DFT results

Formula & Symmetry & Functional & Spin moment per Eu atom [μB] \\
\hline
In2Eu3P4 & Pnnm, orthorhombic & PBE+D3 & 6.72 \\
W3Eu2O12 & C2/c, monoclinic & GGA-PBE & 6.01 \\
Pd2EuSi2 & I4/mmm, tetragonal & HSE06+D3 & 6.86 \\